First-principles data

Ag6GaAl (P4/mmm); DFT-r2SCAN; energy of formation 0.00 eV/atom
AgIn2BiI6 (R3, #146); DFT-r2SCAN; lowest optical phonon at the zone centre (negative if imaginary) 30.11 cm⁻¹
PdPt2Si4 (R-3m); DFT-PBEsol; density of states within about 0.2 eV of the Fermi level 0.332 states/eV per atom
La3RhGa3Si2 (P-62m, #189); DFT-r2SCAN; permittivity at 633 nm (ε1) 13; permittivity at 633 nm (ε2) 30